## MoRuIn₂Se₆ (space group P1̄)
r2SCAN+rVV10 results
density: 6.14 g/cc
energy above the convex hull of competing phases: 74 meV atom⁻¹
E_coh: 4.00 eV per atom

## ordered LaNi₂Sb₁.₅P₀.₅ (space group P4̄m2)
DFT (r2SCAN) results
density: 7.88 g/cc

## La₅PSe₄ (space group R3̄m)
r2SCAN+rVV10 results
density: 6.17 g/cc
energy above the convex hull of competing phases: 12 meV atom⁻¹
E_coh: 5.75 eV per atom
DOS(EF): 0.58 per eV per atom

## ZrTe₄ (space group P2₁/m)
r2SCAN+rVV10 results
density: 6.15 g/cc
energy above the convex hull of competing phases: 13 meV atom⁻¹
E_coh: 3.83 eV per atom

## VNb₃S₁₀ (space group Pm)
DFT (r2SCAN) results
density: 2.720 g/cc
average nearest-neighbour interatomic distance: 2.221 Å
lattice parameter along the a axis: 6.147 Å
lattice parameter b: 4.493 Å
lattice parameter c: 14.38 Å
β angle of the conventional unit cell: 90.11 degrees

## WGe2 (space group P6222)
DFT (r2SCAN) results
density: 12.08 g/cc
average nearest-neighbour interatomic distance: 2.650 Å
lattice parameter along the a axis: 4.809 Å
lattice parameter c: 6.774 Å
mean interatomic distance between germanium and its 10 nearest neighbouring atoms: 2.726 Å
experiment: WGe2 (MoSi2 type, I4/mmm): density 12.1 g/cm³ (X-ray density, Ge-rich limit of homogeneity range, X-ray powder diffraction)

## Cr₂Nb₂C₃ (space group P4/mmm)
DFT (r2SCAN) results
density: 6.69 g/cc
energy above the convex hull of competing phases: 173 meV atom⁻¹
E_coh: 6.30 eV per atom
DOS(EF): 0.25 per eV per atom

## beta-BaB₄O₇
DFT (r2SCAN) results
density: 4.55 g/cc
energy above the convex hull of competing phases: -13 meV atom⁻¹
E_coh: 6.70 eV per atom
experiment: BaB4O7 (monoclinic, P21/c): density 3.57 g/cm³ (single crystal)